| Crystal | Space group | System | Functional | Result |
|---|---|---|---|---|
| In$_{2}$Cu$_{5}$Ni | P4/mmm, #123 | - | r²SCAN | width of the photon-energy range with hyperbolic dispersion 0.00 eV; ⟨ε$_{2}$^inter⟩ (800–2500 nm) 13 |
| HfZrO4 | P-4m2 | - | r²SCAN | K$_{0}$ 195 GPa |
| CaReBr6 | R-3 | - | HSE06 | calculated minimum direct band gap 2.53 eV |
| anti-ReO3 copper nitride | - | zinc substituting for copper | r2SCAN with HSE06 band edges | transition level ε(+1/0) measured from the VBM 0.85 eV; transition level ε(+1/0) measured down from the CBM 0.02 eV |